DFT results

Ag2Nb3TeSe6 (Amm2) was studied in DFT-r2SCAN, where its color coordinate L* equals 68, its a* value equals 0.00, its b* equals -1 and its C* (CIELAB color) equals 1.
Within DFT-r2SCAN, Ti3PO (Cmcm) is found to have a color coordinate L* of 80, an a* value of -1, a b* of 5 and a C* (CIELAB color) of 6.